{"compound": "β-silicon nitride", "system": "H-O pair (Hᵢ–O_N)", "method": "r2SCAN meta-GGA", "remark": "the host may rearrange around O_N–H_i(-4); some electrons of O_N–H_i(-4) may be the host's own; O_N–H_i(-4) may not be converged", "metastable E(-3/-4) - E_VBM [eV]": 4.72}